Calculated properties

formula; symmetry; case; method; force from third-order IFCs as % of that from second-order IFCs at classical thermal displacements; 100 × τ_4ph⁻¹/τ_total⁻¹ for heat-carrying modes; coherence contribution to lattice thermal conductivity in percent
Sr2MnN3; Cmce; at 300 K; r2SCAN meta-GGA; 15; 9; 9
CaZrO₃; #148; temp. 300 K; r2SCAN meta-GGA; 14; 4; 3
Li2SrSnS4; I-42m; at 300 K; r2SCAN meta-GGA; 19; 9; 7
Ca₃Al₃SbSi₂O₁₄; #150; temp. 300 K; r2SCAN meta-GGA; 14; 21; 40
SrCa₃Se₄; #123; temp. 600 K; r2SCAN+rVV10; 25; 19; 5
BaSrMg₂Si₂; #99; temp. 600 K; r2SCAN meta-GGA; 25; 8; 8
CaNi₃(P₂O₇)₂; #14; temp. 300 K; r2SCAN+U; 13; 8; 16
RbDy(SO₄)₂; #52; temp. 600 K; r2SCAN meta-GGA; 19; 18; 34
Zn₂Si₂SbAs₃; #5; temp. 600 K; r2SCAN meta-GGA; 24; 17; 2
BiCoSeO₆; #163; temp. 300 K; r2SCAN+U; 12; 8; 5
AgMg2GaS4; I-42m; at 600 K; r2SCAN meta-GGA; 30; 34; 15
Ni₂MnSnO₆; #146; temp. 600 K; r2SCAN+U; 20; 4; 5